rhombohedral Ir3Th (R-3m) | r²SCAN+rVV10 | magnetic moment 0.00 μB per atom
W2CoP3 (R-3m) | r²SCAN | magnetic moment 0.00 μB per atom
tetragonal CrNbO4 (chromium niobate) (I41md) | PBE | magnetic moment 0.00 μB per atom
orthorhombic NaOH (sodium hydroxide) (Cmc21) | PBE | magnetic moment 0.00 μB per atom
trigonal CuLi2N (P-3m1) | HSE06 | magnetic moment 0.00 μB per atom
cubic antiperovskite HNa3Se | r²SCAN | magnetic moment 0.00 μB per atom
trigonal Bi2Br9Rb3 (P-3m1) | PBE | magnetic moment 0.00 μB per atom
Na3H(OH)2 (Cm) | r²SCAN | magnetic moment 0.00 μB per atom
Be18Al2C9N2 (R3m) | r²SCAN | magnetic moment 0.00 μB per atom
NbMoTe4 (Cm) | rev-vdW-DF2 | magnetic moment 0.00 μB per atom
orthorhombic Ag13In2Sr3 (Cmmm) | r²SCAN | magnetic moment 0.00 μB per atom
rhombohedral KSnBr3 (potassium tin tribromide) (R3c) | r²SCAN+rVV10 | magnetic moment 0.00 μB per atom
trigonal BaF6Sr2 (P-3m1) | r²SCAN | magnetic moment 0.00 μB per atom
K2ZnSnSe4 (I-4) | r²SCAN | magnetic moment 0.00 μB per atom
Pt3AgGaGe (P-6m2) | r²SCAN | magnetic moment 0.00 μB per atom
tetragonal FMg4MnN4 (I-4) | r²SCAN+rVV10 | magnetic moment 0.20 μB per atom
cubic Ga5Ir4Nb4 (P-43m) | r²SCAN | magnetic moment 0.00 μB per atom
rhombohedral LaLu3O6 (R-3) | r²SCANh | magnetic moment 0.00 μB per atom
ZrTi2AlH (P4/mmm) | r²SCAN | magnetic moment 0.00 μB per atom
tetragonal Hf2PdZr (P4/mmm) | r²SCAN | magnetic moment 0.00 μB per atom
monoclinic NbOBr2 (niobium oxide dibromide) (C2) | r²SCAN+rVV10 | magnetic moment 0.00 μB per atom
cubic BeCsNbO4 (F-43m) | r²SCAN+rVV10 | magnetic moment 0.00 μB per atom
triclinic NNbO3Ti (P-1) | r²SCAN | magnetic moment 0.00 μB per atom
Si2O3I2 (P321) | r²SCAN+rVV10 | magnetic moment 0.00 μB per atom